Calculated properties

r²SCAN predicts that the (10-10) surface of La6NiGa2 (P-62m) (ending in La over Ga) has a work function of 2.8 eV.
r²SCAN predicts that the (10-11) surface of Y2CoRu3 (R-3m) (ending in half a plane of Ru over Y) has a work function of 2.9 eV.
PBEsol predicts that the (1 1 0) surface plane of CsCl-type AgLa (Pm-3m) (t_film = 15.9 Å) has a work function of 2.9 eV.
r²SCAN gives the (10-10) surface of Zr3Ti3Cr6Ge5Si (P-62m) a work function of 3.8 eV.
r²SCAN predicts that the (1 0 0) surface plane of tetragonal Mn3Nb5 (P4/mmm) (top layer Nb3Mn, then Nb2Mn2) has a work function of 4.1 eV.
r²SCAN predicts that the (10-12) surface of V2Mn3Al (P-3m1) has a work function of 4.5 eV.
optB88-vdW gives the (110) surface of WGeAs (C2/m) (12.1 Å film) a work function of 5.0 eV.
r²SCAN gives the (130) surface of CaV4O6 (Cmcm) (ending in half a plane of CaO over O) a work function of 2.3 eV.
HSE06 gives the (1 0 1) surface plane of tetragonal InFe2Hf3 (P4/mmm) (t_film = 11.7 Å) a work function of 3.6 eV.
HSE06 predicts that the (101) surface of Y5Au4Al (P4/mmm) (10.5 Å film) has a work function of 3.6 eV.
r²SCAN gives the (100) surface of WBe12 (I4/mmm) (ending in Be over Be and 4 Be) a work function of 5.0 eV.
r²SCAN gives the (100) surface of Ba3Cu2Ag4 (C2/m) (ending in Ba over Ag) a work function of 2.3 eV.
r²SCAN predicts that the (0 0 1) surface plane of tetragonal Co5SiB2 (I4/mcm) has a work function of 4.8 eV.
PBEsol predicts that the (11-20) surface plane of hexagonal Ni2Y2Te (P-6m2) (t_film = 8.0 Å) has a work function of 3.7 eV.
r²SCAN+U predicts that the (7 1 -2) surface plane of monoclinic Fe2Cu2Y4Sr2O13 (C2/c) has a work function of 4.9 eV.
r²SCAN predicts that the (3-2-12) surface plane of rhombohedral Ru6WTi7 (R-3) has a work function of 4.5 eV.
r²SCAN predicts that the (0001) surface plane of hexagonal SnIrZr (P-62m) (top layer Ir2Sn3, then Zr3Ir) has a work function of 4.6 eV.
r²SCAN gives the (001) surface of Eu2In (Pnma) (ending in Eu over In) a work function of 2.5 eV.
r²SCAN gives the (0 1 0) surface plane of orthorhombic SnNi9Sr2 (Cmmm) a work function of 2.9 eV.
r²SCAN+rVV10 predicts that the (1 0 0) surface plane of orthorhombic Bi3Ni4 (Cmcm) (without spin polarization) has a work function of 4.3 eV.
optB88-vdW predicts that a (100) film of HfGe2 (about 8 Å thick, with Pb for the outermost Ge) has a work function of 4.4 eV.
HISS+SOC predicts that the (100) surface of VHfTaC3 (I4mm) (6.3 Å film) has a work function of 4.1 eV.
r²SCAN gives the (100) surface of Y3Pd (Pnma) (ending in Y over Pd) a work function of 3.3 eV.
r²SCAN gives the (10-10) surface plane of hexagonal WHf6Sb2 (P-62m) a work function of 3.9 eV.